DFT results

monoclinic sodium hexathiohypodiphosphate [#12] by DFT (r2SCAN) -> ω<sub>LO</sub>,max 611 cm-1
tetragonal AlGa<sub>2</sub>La<sub>2</sub> [#127] by DFT (r2SCAN) -> La 5d partial density of states at the Fermi level per eV per La atom 0.88, La 4f partial density of states at the Fermi level per eV per La atom 0.097, Ga 4s partial density of states at the Fermi level per eV per Ga atom 0.047, Ga 4p partial density of states at the Fermi level per eV per Ga atom 0.63, Al 3p partial density of states at the Fermi level per eV per Al atom 0.25
tetragonal Cs<sub>3</sub>H<sub>5</sub>Pt [#127] by DFT (r2SCAN) -> calculated electronic band gap 2.44 eV
hexagonal HfO<sub>9</sub>Si<sub>3</sub>Sr [#188], Al at the Si position (Al<sub>Si</sub>) by r2SCAN with HSE06 band edges (remark: further charges may be stable) -> (0/-1) thermodynamic transition level above the valence band edge 1.77 eV, (0/-1) thermodynamic transition level below the conduction band edge 4.77 eV
rhombohedral Ca<sub>2</sub>Pd<sub>3</sub>Y<sub>2</sub> [#166] by DFT (r2SCAN) -> stiffness coefficient c<sub>11</sub> 90.3 GPa, stiffness coefficient c<sub>12</sub> 44.5 GPa, stiffness coefficient c<sub>13</sub> 41.8 GPa, stiffness coefficient c<sub>33</sub> 56.7 GPa, stiffness coefficient c<sub>44</sub> 29.5 GPa, stiffness coefficient c<sub>14</sub> 9.8 GPa
rhombohedral gold [#166] by DFT-LDA -> DOS within ~0.2 eV of E<sub>F</sub> 0.301 states/eV per atom, average band velocity magnitude at E<sub>F</sub> 12.55 10⁵ m/s
AuSn3Se4 [I4/mmm] by r2SCAN+rVV10 -> maximum ρλ over the transport axes 24.2 ×10⁻¹⁶ Ω m²
monoclinic HO<sub>6</sub>OsPb<sub>2</sub> [#8] by DFT (r2SCAN) -> net magnetization 0.00 μB/atom
tetragonal AuBa<sub>6</sub>In<sub>7</sub>O<sub>16</sub> [#122] by r2SCAN, with a core hole -> mean E<sub>B</sub>(O 1s) with the core hole included 528.23 eV, maximum O 1s BE difference between sites 0.66 eV
orthorhombic Ba<sub>4</sub>MnO<sub>8</sub>Ru [#65] by r2SCAN+U -> ΔE<sub>f</sub> -2.55 eV per atom
orthorhombic Al<sub>7</sub>Cu<sub>24</sub>Pd [#44], dilute-limit Pd incorporation by DFT (r2SCAN) (remark: with the Pd on Cu) -> solution energy E<sub>sol</sub> of the solute -0.85 eV, dissolution energy per dopant atom at saturation 0.35 eV, dopant relaxation volume 3.8 Å^3, binding energy of the impurity-vacancy pair 0.11 eV
Na2H4InO4Br [P4/nmm] by DFT-LDA (remark: doubtful) -> reciprocal of the direction-averaged inverse hole effective mass 4.266 m_0